Formula  Theory  Remark  Clamped-ion relative permittivity  Total static dielectric constant
amorphous Zn52Si30W18 oxide  r²SCAN+rVV10  a learned potential made the glass  3.20  8.94
a-Hf0.44Al0.29Si0.17Zr0.1O1.37N0.32  r²SCAN+rVV10  a learned potential made the glass  3.95  13.7
amorphous Zr68Hf16Y16 oxide  r²SCAN+rVV10  a learned potential made the glass  4.49  22.6
a-Al2O3–ZrO2–HfO2 (38.9 mol% Al2O3, 36.1 mol% ZrO2, 25 mol% HfO2)  r²SCAN+rVV10  a learned potential made the glass  3.69  14.8
a-Ge31Sb14Se55 (at.%)  r²SCAN+rVV10  a learned potential made the glass  11.3  25.2